Computed values

DFT (r2SCAN) gives monoclinic Os2Pr3O10 (C2/m) a ΔE_hull of 0.0 meV atom⁻¹, a DOS at E_F of 0.22 per eV per atom, a band-structure Sommerfeld coefficient γ_band of 7.8 mJ/(mol K²), a volumetric mass density of 8.24 g/cc, a total magnetic moment without the 4f contribution of 0.00 μB per formula unit and a SOC-corrected formation energy of -2.452 eV/atom. r²SCAN+rVV10 gives tetragonal ordered HgTe0.5Se0.5 (I-42d) a ΔE_hull of 17 meV atom⁻¹, an E_coh of 1.86 eV/atom, a DOS at E_F of 0.006 per eV per atom, a band-structure Sommerfeld coefficient γ_band of 0.028 mJ/(mol K²), a volumetric mass density of 7.94 g/cc and a SOC-corrected formation energy of -0.206 eV/atom. PBEsol+DMFT predicts that tetragonal MoSnS4 (I4_1md) has an electronic specific heat coefficient C_el/T of 17.658 mJ/(mol K²). PBEsol+DMFT gives a (010)-oriented surface of orthorhombic GaNiPt4 (Cmmm) (11.1 Å slab) an electronic specific heat coefficient C_el/T of 22.236 mJ/(mol K²). PBEsol+DMFT predicts that trigonal V2DyO6 (P-31m) has an electronic specific heat coefficient C_el/T of 60.669 mJ/(mol K²). DFT (r2SCAN) predicts that tetragonal AlIn2Mg (I-4m2) has a ΔE_hull of 111 meV atom⁻¹, an E_coh of 2.49 eV/atom, a DOS at E_F of 0.38 per eV per atom, a band-structure Sommerfeld coefficient γ_band of 3.60 mJ/(mol K²) and a volumetric mass density of 5.32 g/cc. r²SCAN+U predicts that monoclinic VNbMnO6 (Cm) has a C_V,m at 50 K of 25.2 J/(mol K), a C_V,m at 100 K of 72.9 J/(mol K), a C_V,m at 200 K of 135.0 J/(mol K), a C_V,m at 298 K of 168.3 J/(mol K), a C_V,m at 600 K of 205.2 J/(mol K) and a C_V,m at 1000 K of 216.9 J/(mol K). PBEsol+DMFT gives rhombohedral Ir3Co3Ti2 (R-3m) an electronic specific heat coefficient C_el/T of 25.424 mJ/(mol K²). DFT (r2SCAN) gives orthorhombic CoVB3 (Cmcm) a C_V,m at 50 K of 3.0 J/(mol K), a C_V,m at 100 K of 19.0 J/(mol K), a C_V,m at 200 K of 54.5 J/(mol K), a C_V,m at 298 K of 78.5 J/(mol K), a C_V,m at 600 K of 109.0 J/(mol K) and a C_V,m at 1000 K of 118.5 J/(mol K). DFT (r2SCAN) gives tetragonal Cu3La2Ca (P4/mmm) a ΔE_hull of 73 meV atom⁻¹, an E_coh of 3.68 eV/atom, a DOS at E_F of 0.76 per eV per atom, a band-structure Sommerfeld coefficient γ_band of 10.80 mJ/(mol K²) and a volumetric mass density of 5.96 g/cc. r²SCAN, harmonic predicts that cubic ordered BaHf0.5Ti0.5O3 (Fm-3m) has an upper-to-lower edge frequency ratio of the lowest phonon band gap (r2SCAN, 1 if no gap) of 1.34, a zero-point energy (r2SCAN) of 55.1 meV atom⁻¹, a DFT (r2SCAN) vibrational entropy at T = 298 K of 116.5 J/(mol K) and an ω_tilt of the octahedra in r2SCAN (< 0 if imaginary) of 142 cm-1. PBEsol+DMFT predicts that monoclinic BiFe2Sr2AsN (Cm) (SL with (m, n) = (1, 1)) (remark: not the ground state) has an electronic specific heat coefficient C_el/T of 21.805 mJ/(mol K²). PBEsol+DMFT predicts that orthorhombic NiW3MoSi7 (Pmm2) has an electronic specific heat coefficient C_el/T of 14.45 mJ/(mol K²). PET-OMAD-S (machine-learned potential) predicts that tetragonal PdV (P4/mmm) has a lowest ω_opt(Γ) (< 0 if imaginary) of 176.9 cm-1, an orientation-averaged linear thermal expansion coefficient α_L(300 K) of 9.438 ×10⁻⁶ K⁻¹, a Grüneisen constant γ at 300 K of 2.074, a molar heat capacity at constant pressure and 300 K of 47.32 J/(mol K) and an entropy at 298.15 K of 59.70 J/(mol K). r²SCAN+rVV10 gives Sb41Se28Te31 glass (remark: a learned potential made the glass) a S_vib(300 K) of 5.80 k_B per atom and a vibrational zero-point energy of 18.8 meV atom⁻¹. DFT (r2SCAN) predicts that cubic AgAuMg2 (Fm-3m) has a lowest ω_opt(Γ) (< 0 if imaginary) of 78.57 cm-1, an orientation-averaged linear thermal expansion coefficient α_L(300 K) of 19.58 ×10⁻⁶ K⁻¹, a Grüneisen constant γ at 300 K of 2.187, a molar heat capacity at constant pressure and 300 K of 98.84 J/(mol K) and an entropy at 298.15 K of 155.64 J/(mol K). DFT (r2SCAN) gives monoclinic ZnZr2Sc (Cm) a ΔE_hull of 88 meV atom⁻¹, an E_coh of 4.34 eV/atom, a DOS at E_F of 0.79 per eV per atom, a band-structure Sommerfeld coefficient γ_band of 7.48 mJ/(mol K²) and a volumetric mass density of 5.79 g/cc. DFT (r2SCAN) predicts that Ba3SrIn (Pmma) has a ΔE_hull of 31 meV atom⁻¹, an E_coh of 2.32 eV/atom, a DOS at E_F of 0.59 per eV per atom, a band-structure Sommerfeld coefficient γ_band of 6.95 mJ/(mol K²) and a volumetric mass density of 3.83 g/cc. DFT (r2SCAN) gives hexagonal AlNiLa3S7 (P6_3) a vibrational contribution to the entropy at 50 K of 37 J/(mol K), a vibrational contribution to the entropy at 100 K of 119 J/(mol K), a vibrational contribution to the entropy at 200 K of 265 J/(mol K), a vibrational contribution to the entropy at 298 K of 370 J/(mol K), a vibrational contribution to the entropy at 600 K of 569 J/(mol K) and a vibrational contribution to the entropy at 1000 K of 719 J/(mol K). DFT (r2SCAN) gives tetragonal GaMnCu2Se4 (I-42m) a vibrational contribution to the entropy at 50 K of 40.8 J/(mol K), a vibrational contribution to the entropy at 100 K of 111.2 J/(mol K), a vibrational contribution to the entropy at 200 K of 220.8 J/(mol K), a vibrational contribution to the entropy at 298 K of 294.4 J/(mol K), a vibrational contribution to the entropy at 600 K of 430.4 J/(mol K) and a vibrational contribution to the entropy at 1000 K of 531.2 J/(mol K). PBEsol+DMFT predicts that a (001)-oriented surface of monoclinic NiTa2Si2 (C2/m) (8.0 Å slab) has an electronic specific heat coefficient C_el/T of 6.060 mJ/(mol K²). r²SCAN+rVV10 predicts that Ge35S31Sb21Te13 glass (remark: a learned potential made the glass) has a S_vib(300 K) of 4.64 k_B per atom and a vibrational zero-point energy of 29.5 meV atom⁻¹. r²SCAN+rVV10 gives Ni3Bi2Te2 (C2/m) a ΔE_hull of 19 meV atom⁻¹, an E_coh of 3.68 eV/atom, a DOS at E_F of 0.56 per eV per atom, a band-structure Sommerfeld coefficient γ_band of 9.31 mJ/(mol K²), a volumetric mass density of 9.15 g/cc and a SOC-corrected formation energy of -0.098 eV/atom. PBEsol+DMFT gives tetragonal ZnAgTi4 (P4/mmm) an electronic specific heat coefficient C_el/T of 11.808 mJ/(mol K²).